Computed values

We ran r2SCAN meta-GGA on MgAg3 [P63/mmc] and found that its worst-axis ρ0λ is 11.8 ×10⁻¹⁶ Ω m².
When Sr2CuAu4Zn3 [P-4m2] is calculated with r2SCAN meta-GGA, the worst-axis ρ0λ is 20.5 ×10⁻¹⁶ Ω m².
We ran r2SCAN meta-GGA on Ca2Rh2Sb [C2/c] and found that its worst-axis ρ0λ is 67.0 ×10⁻¹⁶ Ω m².
We ran r2SCAN meta-GGA on La2Ni7 [P63/mmc] and found that its worst-axis ρ0λ is 42.9 ×10⁻¹⁶ Ω m² and its spin polarization of the current is 4 %.
When KBaAu2H6 [C2/c] is calculated with r2SCAN meta-GGA, the worst-axis ρ0λ is 83.5 ×10⁻¹⁶ Ω m².
We ran r2SCAN meta-GGA on Sr2Zn4In3Ga [P-4m2] and found that its worst-axis ρ0λ is 16.8 ×10⁻¹⁶ Ω m².
We ran r2SCAN meta-GGA on Ca2MgZn [P4/mmm] and found that its worst-axis ρ0λ is 12.2 ×10⁻¹⁶ Ω m².
When In2Ta3Te6 [R32] is calculated with r2SCAN+rVV10, the worst-axis ρ0λ is 103 ×10⁻¹⁶ Ω m².
We ran r2SCAN+rVV10 on AgSn2SbSe4 [P2/m] and found that its worst-axis ρ0λ is 113 ×10⁻¹⁶ Ω m².
When Ba2MgIn3Sn4 [P-4m2] is calculated with r2SCAN meta-GGA, the worst-axis ρ0λ is 248 ×10⁻¹⁶ Ω m².
When CaIrO3 [P6322] is calculated with r2SCAN meta-GGA, the worst-axis ρ0λ is 160 ×10⁻¹⁶ Ω m² and the spin polarization of the current is -22 %.
When Y4AlN3 [P63/mmc] is calculated with r2SCAN meta-GGA, the worst-axis ρ0λ is 220 ×10⁻¹⁶ Ω m².
When Hf2IrZn [P4/mmm] is calculated with r2SCAN meta-GGA, the worst-axis ρ0λ is 19.0 ×10⁻¹⁶ Ω m².
When TaNb2Se6 [C2/m] is calculated with r2SCAN+rVV10, the worst-axis ρ0λ is 78.2 ×10⁻¹⁶ Ω m².
When Y3NiGe3 [C2/m] is calculated with r2SCAN meta-GGA, the worst-axis ρ0λ is 33.0 ×10⁻¹⁶ Ω m².
When La4Bi2N [P21/m] is calculated with r2SCAN+rVV10, the worst-axis ρ0λ is 122 ×10⁻¹⁶ Ω m² and the spin polarization of the current is 54 %.